Computed values

| Compound | Space group | Method | Result |
|---|---|---|---|
| Mg2Hg2Se3Te | P3m1 | SevenNet-l3i5 (machine-learned potential) | cell volume 245.6 Å³; number of formula units Z 1; volume per atom 30.69 Å³ |
| tetragonal Al<sub>4</sub>NiCuRh<sub>6</sub> | I4/mmm | SevenNet-0 (machine-learned potential) | volume of the unit cell (Z = 2) 324.5 Å³ |
| Sc3Ga2AlN6 | Cm | SevenNet-l3i5+D3(BJ) (machine-learned potential) | unit-cell volume (Z = 2) 298.7 Å³ |
| monoclinic Zn<sub>6</sub>S<sub>2</sub>Se<sub>3</sub>Te | Cm | Stillinger-Weber (force field) | unit cell volume 547.1 Å³; number of formula units Z 2 |
| tetragonal Ga<sub>2</sub>CdSiP<sub>4</sub> | I-4 | r²SCAN | unit cell volume (16 atoms) 332.3 Å³ |
| tetragonal TaAlCa<sub>2</sub>O<sub>6</sub> | P4/mmm | PBE | volume of the unit cell (Z = 1) 118.7 Å³ |
| anatase TiO2 | I41/amd | r²SCAN | unit cell volume 137.6 Å³; number of formula units Z 4 |
| orthorhombic thiocarbamide | P2<sub>1</sub>2<sub>1</sub>2 | r²SCAN+D3(BJ) | unit cell volume (Z = 2) 166.1 Å³ |
| cubic TiAlLaSrO<sub>6</sub> | F-43m | r²SCAN | conventional cell volume 453.6 Å³; number of formula units Z 4; volume per atom 11.34 Å³ |
| monoclinic MoV<sub>4</sub>Ti | P2<sub>1</sub>/m | r²SCAN | cell volume V (12 atoms) 175.6 Å³ |
| monoclinic Au<sub>5</sub>CsSi<sub>2</sub>P<sub>8</sub> | Pm | r²SCAN | volume of the conventional unit cell 371.7 Å³; number of formula units Z 1; volume per atom 23.23 Å³ |
| tetragonal CaSr<sub>5</sub> | P4/mmm | PBEsol | cell volume 295.7 Å³; number of formula units Z 1 |
| trigonal elemental selenium | P3<sub>1</sub>21 | PBEsol+D3(BJ) | unit cell volume 67.09 Å³; number of atoms in the cell 3; volume per atom 22.36 Å³ |
| tetragonal ZnCsAs | P4/nmm | BEEF-vdW | cell volume 185.7 Å³; number of atoms in the cell 6 |
| orthorhombic Cu<sub>3</sub>LiSi | Cmcm | r²SCAN | unit cell volume (Z = 4) 230.6 Å³ |
| triclinic Ni<sub>5</sub>CuLa<sub>12</sub>O<sub>24</sub> | P-1 | r²SCAN+U | conventional cell volume 573.7 Å³; number of atoms in the cell 42 |